Simulation summary

At the r2SCAN level, ScGaO3 (P63cm) (calculated at 600 K) shows a frequency below which heat is carried in 100 nm grains (50%) of 97 cm-1 and a frequency below which heat is carried in 100 nm grains (90%) of 250 cm-1. According to r2SCAN, BaCuSi2P3 (P21/m) (at 600 K) has a frequency below which heat is carried in 100 nm grains (50%) of 56 cm-1 and a frequency below which heat is carried in 100 nm grains (90%) of 304 cm-1.